r2SCAN+rVV10 shifted to the HSE06 gap run on Li2CuTaSe4 [P-42m, no. 111] finished: refractive index for 589 nm light polarised normal to the c axis = 2.28, nc(589 nm) = 2.48
r2SCAN shifted to the HSE06 gap run on sinhalite (MgAlBO4) finished: refractive index na at 589 nm = 1.66, b-axis refractive index at 589 nm = 1.67, nc(589 nm) = 1.67 [measured: refractive index 1.68 (sinhalite, at 589 nm, mean index), refractive index 1.686 (sinhalite, at 589 nm, mean of highest and lowest indices)]
r2SCAN+U shifted to the HSE06 gap run on Mo3(PO4)4 [P2_1/c, no. 14] finished: refractive index (589 nm, 12° from c) = 1.94, b-axis refractive index at 589 nm = 1.95, index of refraction at 589 nm along a principal axis tilted 15° from a = 2.18
r2SCAN+rVV10 shifted to the HSE06 gap run on C8H10O4 [P-1] finished: refractive index (589 nm, 20° from c) = 1.49, RI (λ = 589 nm, close to the ac-plane normal) = 1.69, index of refraction at 589 nm along a principal axis tilted 36° from a = 2.29
r2SCAN shifted to the HSE06 gap+SOC run on Cs3Na2NpS6 [C2/m, no. 12] finished: index of refraction at 589 nm along a principal axis tilted 21° from a = 2.33, b-axis refractive index at 589 nm = 2.34, refractive index (589 nm, 37° from c) = 2.45
r2SCAN shifted to the HSE06 gap run on Na3Tl2InO6 [C2/m, no. 12] finished: refractive index n for 589 nm light polarised normal to (001) = 2.07, refractive index na at 589 nm = 2.19, b-axis refractive index at 589 nm = 2.19
r2SCAN shifted to the HSE06 gap run on La2Bi7O14 [P1, no. 1] finished: refractive index n for 589 nm light polarised nearly normal to the b–c plane = 1.96, refractive index (589 nm, 50° from c) = 2.21, refractive index n at 33° from [010] (λ = 589 nm) = 2.34
r2SCAN shifted to the HSE06 gap run on Rb4ThO4 [C2/m, no. 12] finished: index of refraction at 589 nm along a principal axis tilted 3° from a = 1.83, b-axis refractive index at 589 nm = 1.86, principal refractive index at 589 nm (axis nearly normal to the ab plane) = 1.87
r2SCAN+rVV10 shifted to the HSE06 gap run on BaCaAsF [P4/nmm] finished: refractive index for 589 nm light polarised normal to the c axis = 2.60, nc(589 nm) = 2.68
r2SCAN+rVV10 shifted to the HSE06 gap run on SrHgTc2O8 [P-3m1, no. 164] finished: refractive index for 589 nm light polarised normal to the c axis = 2.24, nc(589 nm) = 2.08
r2SCAN+U shifted to the HSE06 gap run on Mg30TiVO32 [P4/mmm, no. 123] finished: refractive index for 589 nm light polarised normal to the c axis = 1.76, nc(589 nm) = 1.78
r2SCAN+rVV10 shifted to the HSE06 gap run on Zn3InAlSe6 [R3, no. 146] finished: refractive index for 589 nm light polarised normal to the c axis = 2.65, nc(589 nm) = 2.69
r2SCAN shifted to the HSE06 gap run on Li3SbSe3 [R3c, no. 161] finished: refractive index for 589 nm light polarised normal to the c axis = 2.74, nc(589 nm) = 2.43
r2SCAN+U shifted to the HSE06 gap run on MgMn5Ti(PO4)6 [P1, no. 1] finished: refractive index n at 27° from [010] (λ = 589 nm) = 1.79, index of refraction at 589 nm along a principal axis tilted 17° from a = 1.89, refractive index (589 nm, 34° from c) = 1.90
r2SCAN+U shifted to the HSE06 gap run on Fr2MnF5 [P4/mmm, no. 123] finished: refractive index for 589 nm light polarised normal to the c axis = 1.53, nc(589 nm) = 1.49
r2SCAN+rVV10 shifted to the HSE06 gap run on BiInTeS2 [P2_1/m, no. 11] finished: refractive index (589 nm, 28° from c) = 4.02, b-axis refractive index at 589 nm = 4.29, index of refraction at 589 nm along a principal axis tilted 22° from a = 4.87
r2SCAN shifted to the HSE06 gap run on Zn2NpO2(PO4)2 [C2/m, no. 12] finished: principal refractive index at 589 nm (axis nearly normal to the ab plane) = 1.80, b-axis refractive index at 589 nm = 1.91, index of refraction at 589 nm along a principal axis tilted 9° from a = 1.91
r2SCAN shifted to the HSE06 gap run on YTaO4 [P2_1/c, no. 14] finished: b-axis refractive index at 589 nm = 2.06, refractive index (589 nm, 32° from c) = 2.06, index of refraction at 589 nm along a principal axis tilted 52° from a = 2.17
r2SCAN shifted to the HSE06 gap run on AuSiAs [R3m, no. 160] finished: refractive index for 589 nm light polarised normal to the c axis = 3.95, nc(589 nm) = 4.08
r2SCAN+rVV10 shifted to the HSE06 gap run on C7H7NO [P2_1/c, no. 14] finished: index of refraction at 589 nm along a principal axis tilted 5° from a = 1.61, principal refractive index at 589 nm (axis nearly normal to the ab plane) = 1.86, b-axis refractive index at 589 nm = 1.88
r2SCAN+rVV10 shifted to the HSE06 gap run on Fr5H3Br2 [C2/m, no. 12] finished: b-axis refractive index at 589 nm = 1.75, refractive index (589 nm, 16° from c) = 1.76, index of refraction at 589 nm along a principal axis tilted 52° from a = 1.77
r2SCAN+rVV10 shifted to the HSE06 gap run on Na2CuSnSe4 [I-4, no. 82] finished: refractive index for 589 nm light polarised normal to the c axis = 2.63, nc(589 nm) = 2.33
r2SCAN+U shifted to the HSE06 gap run on La2CoGaO6 [R-3] finished: refractive index for 589 nm light polarised normal to the c axis = 2.29, nc(589 nm) = 2.25
r2SCAN shifted to the HSE06 gap run on ilmenite-type CuVO3 [R-3, no. 148] finished: refractive index for 589 nm light polarised normal to the c axis = 3.87, nc(589 nm) = 4.19
r2SCAN shifted to the HSE06 gap+SOC run on Li3Bi2ScS6 [C2/m, no. 12] finished: refractive index n for 589 nm light polarised normal to (001) = 3.12, b-axis refractive index at 589 nm = 3.66, refractive index na at 589 nm = 3.67
r2SCAN+rVV10 shifted to the HSE06 gap run on TlCrHfSe4 [P2/m, no. 10] finished: b-axis refractive index at 589 nm = 3.35, index of refraction at 589 nm along a principal axis tilted 32° from a = 3.28, refractive index (589 nm, 31° from c) = 3.64
r2SCAN+U shifted to the HSE06 gap run on CoIn(BO3)2 [R-3, no. 148] finished: refractive index for 589 nm light polarised normal to the c axis = 2.09, nc(589 nm) = 1.93
r2SCAN shifted to the HSE06 gap run on CeAg8Se6 [R-3, no. 148] finished: refractive index for 589 nm light polarised normal to the c axis = 3.05, nc(589 nm) = 3.65
r2SCAN+U shifted to the HSE06 gap run on Sr2MnAsO6 [I4/m, no. 87] finished: refractive index for 589 nm light polarised normal to the c axis = 2.32, nc(589 nm) = 2.36